monoclinic Sr₃WO₆ [P2₁/c, No. 14], self-localized hole / DFT (r2SCAN) / level above valence band: 2.63 eV